First-principles data

r2SCAN gives ordered CaCu2As1.5P0.5 [P-4m2, #115] a Drude plasma frequency of 4.46 eV, an rms electron group velocity at EF of 6.31 ×10⁵ m/s, a product of resistivity and mean free path of 17.2 ×10⁻¹⁶ Ω m², a smallest principal plasma frequency of 2.17 eV, a ħω_p (max) of 5.24 eV and a product of bulk resistivity and mean free path (ρ0λ) along the optimal axis of 12.7 ×10⁻¹⁶ Ω m². r2SCAN predicts that Np [Pnma] has an ωp of 2.5 eV, a root mean square electron velocity on the Fermi surface of 0.14 ×10⁶ m/s, an electron–phonon coupling-weighted log-average phonon energy ħω_log of 13 meV, a coupling-weighted RMS phonon energy of 15 meV, a λ⟨ω²⟩ of 110 meV² and an energy below which phonons contribute 50% of the EPC constant λ of 13 meV. r2SCAN shifted to the HSE06 gap+SOC predicts that double perovskite Ba2ZnUO6 has a refractive index n (λ → ∞) of 2.04, a high-frequency dielectric constant of 4.18, a 589 nm refractive index of 2.09, an Abbe value of 32, an absorption threshold for vertical transitions at α = 1 μm⁻¹ of 3.94 eV and a calculated onset–gap separation (E_onset − E_gap) of 0.64 eV. r2SCAN predicts that V2Fe3Rh3 [Pmmm, #47] has a principal EFG component Vzz at the V site of -0.44 ×10²¹ V/m², a V-site field-gradient asymmetry parameter of 0.89, a magnitude of the V quadrupole coupling constant of 0.548 MHz and a position of the highest-frequency peak in the vanadium NQR spectrum of 0.108 MHz. strained cells' stresses (r2SCAN) predicts that Li2HfTiRhIrGeSi [R3m] (temperature: 900, bands: hse06, carriers: holes, doping: 19) has a longitudinal modulus used as AMSET input of 273 GPa. r2SCAN predicts that Sc4RhPd2Ag [R-3m, #166] has an average QTAIM atomic volume of Sc of 11.0 Å³, an average QTAIM atomic volume of Rh of 25.4 Å³, an average QTAIM atomic volume of Pd of 25.3 Å³ and an average QTAIM atomic volume of Ag of 24.5 Å³. HSE06 gives nickel at the silicon position in a-Hf18.18Si18.18N18.18O45.45 (at.%) (arithmetic mean over sites) (remark: this method missed its lab check in oxides; a learned potential made the glass; only 3 of 6 sites gave a value) an E_vert(0→-1) referenced to the valence band maximum of 2.05 eV and an unrelaxed charge transition level, energy below E_CBM, 0 → -1 in the 0 geometry of 2.31 eV. r2SCAN predicts that La2W2Si2C [C2/m, #12] has a bare conduction-electron plasma energy Ep of 2.34 eV, a lowest principal unscreened plasma frequency of 2.16 eV, a lowest bulk plasmon energy of 15.47 eV, a solar absorptance of an opaque sample of 50 %, a T_vis of a 10 nm film of 26 % and a spectral extent of optical hyperbolicity of 0.00 eV. r2SCAN+rVV10 predicts that BaSrCuGe [R3m, #160] has a principal EFG component Vzz at the Ba site of -9.33 ×10²¹ V/m², a Ba-site field-gradient asymmetry parameter of 0.00, a magnitude of the Ba quadrupole coupling constant of 53.2 MHz, a position of the highest-frequency peak in the barium NQR spectrum of 26.6 MHz, a principal EFG component Vzz at the Sr site of -1.49 ×10²¹ V/m² and a Sr-site field-gradient asymmetry parameter of 0.00. Boltzmann equation in r2SCAN+U gives AgCoF6 [P-1] (temperature: 550) (remark: without scattering by spins) a r2SCAN+U BTE lattice thermal conductivity κ_lat at 550 K, averaged over x, y and z of 2.09 W m-1 K-1, a smallest principal value of the lattice thermal conductivity tensor at 550 K from the Boltzmann transport equation with r²SCAN+U of 0.98 W m-1 K-1 and a κ_lat anisotropy ratio (max/min) at 550 K from BTE calculations using r2SCAN with a Hubbard U correction of 3.08. r2SCAN gives EuPtSi [P213, #198] a total magnetic moment per atom of 2.3 μB per atom. HSE06+SOC predicts that holes in HfS3 [Cmcm, #63] has a highest power factor normalised by the relaxation time at 300 K of 9.4 ×10¹⁰ W/(m K² s), a highest power factor normalised by the relaxation time at 600 K of 29 ×10¹⁰ W/(m K² s) and a highest power factor normalised by the relaxation time at 900 K of 47 ×10¹⁰ W/(m K² s). r2SCAN gives TbIrIn [P-62m, #189] a G of 38.0 GPa, a Young's modulus of 103 GPa, a ν of 0.36, a density of 12.1 g/cm3, a bulk modulus of 120 GPa and a universal anisotropy index (5G_V/GR + KV/KR − 6) of 0.24. r2SCAN+U gives BiMnO(PO4) [P-1, #2] (for T = 300 K) an a-axis lattice thermal conductivity of 3.0 W m-1 K-1, a lattice thermal conductivity κl in the b direction of 2.5 W m-1 K-1 and a c-axis lattice thermal conductivity of 3.0 W m-1 K-1. r2SCAN with HSE06 band edges predicts that iron at the carbon position in 3C-SiC [F-43m, #216] has an E(1+/0) - E_VBM of 1.74 eV and an E_CBM - E(1+/0) of 0.49 eV. r2SCAN predicts that Sr2CaBiO6 [P21/c, #14] has a G of 43.2 GPa, a Young's modulus of 114 GPa, a ν of 0.31, a density of 5.71 g/cm3, a bulk modulus of 102 GPa and a universal anisotropy index (5G_V/GR + KV/KR − 6) of 0.10. r2SCAN gives ScFe2B2C [I4/mmm, #139] an interband part of Im ε(ω) at a photon energy of 3 eV of 13 and an interband part of Im ε(ω) at a photon energy of 5 eV of 7.5. r2SCAN+rVV10 predicts that a-Hf0.78Y0.22O1.087N0.535 (remark: a learned potential made the glass) has a harmonic cV at 500 K of 0.320 J g⁻¹ K⁻¹ and a harmonic cV at 600 K of 0.330 J g⁻¹ K⁻¹. r2SCAN predicts that B2 NiGa has a G of 51 GPa and a Young's modulus of 139 GPa. r2SCAN gives V4Cr2Ga3C3 [C2/c, #15] a N_3d(EF) of V in states/(eV·V atom) of 0.72, a N_3d(EF) of Cr in states/(eV·Cr atom) of 0.84, a N_4s(EF) of Ga in states/(eV·Ga atom) of 0.008, a N_4p(EF) of Ga in states/(eV·Ga atom) of 0.093 and a N_2p(EF) of C in states/(eV·C atom) of 0.053. r2SCAN gives YAsV2O8 [I-4m2, #119] a lowest q = 0 optical phonon frequency ν_opt (minus sign if imaginary) of -245.4 1/cm, a mean clamped-ion dielectric constant of 5.494, a static refractive index n(0) averaged over directions of 2.344 and a birefringence (ne − no) of 0.302. r2SCAN predicts that Ti5Ta3Al2B4C4 [P63/mmc, #194] has a G of 174 GPa and a Young's modulus of 415 GPa. PET-OMAD-S (machine-learned potential) predicts that Ti2HfC [P63/mmc, #194] (remark: without LO-TO splitting) has an ω_max(Γ) of 636 1/cm. r2SCAN+rVV10 gives a-(Al2O3)0.408(MgO)0.592 (remark: a learned potential made the glass) a density of 3.076 g/cm3, a Young's modulus of 139.577 GPa, an average cation coordination number of 4.639, an average nearest-neighbor bond length of 1.903 Å and an energy of formation ΔEf of -3.108 eV atom⁻¹.